First-principles data

[r²SCAN+rVV10] Fm-3m PbS(100) on Pnma Sb2Se3(100): work of separation = 0.29 J/m², shortest nearest-neighbor distance across the interface = 3.23 Å, potential step due to the interface dipole = -0.01 eV
[r2SCAN meta-GGA] LaIrSiN (P4/nmm): N(E_F) with SOC = 0.27 per eV per atom, SOC-corrected cohesive energy = 6.32 eV per atom